Calculated properties

According to r2SCAN, Y2Si4CN6 [P21/c] has a unit cell volume of 606.8 Å³, a number of atoms in the cell of 52 and a volume per atom of 11.67 Å³.

According to MACE-MPA-0 (machine-learned potential), dhcp Al [P63/mmc, #194] has a unit cell volume of 65.85 Å³ and a number of atoms in the cell of 4.

At the r2SCAN-L level, cubic CaNbO3 shows a cell volume of 64.03 Å³ and a number of formula units Z of 1.

According to PBE, LuOCl [P4/nmm, #129] (remark: doubtful) has a cell volume of 115.7 Å³ and a number of formula units Z of 2.

According to r2SCAN+rVV10, Ti5AlC3H [P3m1, #156] has a unit-cell volume (Z = 1) of 115.0 Å³.

At the r2SCAN+D3(BJ)-ATM level, Ca2Sc3Se6 [C2/m, #12] shows a volume of the conventional unit cell of 527.8 Å³ and a number of atoms in the cell of 22.

At the r2SCAN level, NaHf2Ta4Bi2 [Pmmm, #47] shows a cell volume (Z = 1) of 214.5 Å³ and a volume per atom of 23.83 Å³.

According to MS-PBEl, double perovskite MgLa2GeO6 has a unit cell volume (hexagonal axes, Z = 3) of 358.1 Å³.